Calculated properties

Crystal  Space group  Method  Resistivity–mean free path product along the worst axis [×10⁻¹⁶ Ω m²]
YPt₂Al  No. 62  r2SCAN meta-GGA  27.5
La₈CoRuPt₂  No. 10  r2SCAN meta-GGA  34.5